| Crystal | Symmetry | Case | Theory | Static permittivity, as AMSET was given it | Polar phonon's effective energy [meV] |
|---|---|---|---|---|---|
| rhombohedral Sb1 Si1 Te3 | #148 | temperature: 600, bands: hse06, carriers: holes, doping: 19 | phonons at Γ and the response to a field (r2SCAN+rVV10) | 33.5 | 17 |
| Ge4Se3S | R3m | temperature: 600, bands: hse06, carriers: holes, doping: 19 | phonons at Γ and the response to a field (r2SCAN+rVV10) | 25.3 | 30 |
| orthorhombic As3 Ge2 P1 | #25 | temperature: 900, bands: hse06, carriers: holes, doping: 19 | phonons at Γ and the response to a field (r2SCAN+rVV10) | 12.9 | 26 |
| AuAlSnTe4 | I-4 | temperature: 600, bands: hse06, carriers: holes, doping: 19 | phonons at Γ and the response to a field (r2SCAN) | 14.1 | 15 |